According to G₀W₀@r2SCAN, before the exciton, lithium selenate (P2<sub>1</sub>/c, monoclinic) has a calculated band gap by G0W0, before the exciton of 4.91 eV.
At the G₀W₀@r2SCAN, before the exciton level, tetragonal germania shows a calculated band gap by G0W0, before the exciton of 4.50 eV.
According to G₀W₀@r2SCAN, before the exciton, Al1 N3 Si1 Sr1 (Cc, monoclinic) has a calculated band gap by G0W0, before the exciton of 5.30 eV.